[LDA] VTi5C6 (space group #12): bulk modulus = 294 GPa
[r²SCAN] ZnCa3O (space group #221): bulk modulus = 52 GPa
[PBEsol] ZnFeHf4 (space group #123): bulk modulus = 132 GPa
[r²SCAN+U] alpha-FeSO4 (space group #63): bulk modulus = 73 GPa
[r²SCAN] PdMg2La (space group #63): bulk modulus = 56 GPa
[r²SCAN] Ag4CuLa5 (space group #123): bulk modulus = 54 GPa
[r²SCAN+U] AgTi(SO4)2 (space group C2/m): bulk modulus = 44 GPa
[PBEsol] TlNaS (space group #156): bulk modulus = 18 GPa
[r²SCAN] Al3Ir2NiTiZr2 (space group #38): bulk modulus = 170 GPa
[r²SCAN] Pt2RhTi3 (space group #123): bulk modulus = 208 GPa
[SevenNet-l3i5 (machine-learned potential)] Sn3CdPb2S6 (space group #12): bulk modulus = 30 GPa
[r²SCAN] ScCoC (space group P42/mmc): bulk modulus = 152 GPa
[r²SCAN] GaPd2CaGe (space group #129): bulk modulus = 97 GPa
[r²SCAN] YI3O9 (space group #14): bulk modulus = 28 GPa
[r²SCAN+rVV10] LuCsS2 (space group #166): bulk modulus = 50 GPa
[r²SCAN] Hf3Al (space group P63/mmc): bulk modulus = 113 GPa
[r²SCAN] Y4GeS3 (space group R-3m): bulk modulus = 84 GPa
[r²SCAN] Zn16AuY2 (space group #160): bulk modulus = 98 GPa
[r²SCAN+U] InNiO3 (space group #161): bulk modulus = 164 GPa
[r²SCAN+rVV10] Bi2Pb3Te6 (space group #166): bulk modulus = 36 GPa
[SevenNet-0 (machine-learned potential)] MgBa2S2I2 (space group #139): bulk modulus = 28 GPa
[r²SCAN] Pd2Ir (space group #139), at the lattice parameters of CoPd2: bulk modulus = 329 GPa
[r²SCAN] Sn2Rb2O3 (space group #62): bulk modulus = 16 GPa
[r²SCAN] LaMg2Ag4 (space group I4/mmm): bulk modulus = 70 GPa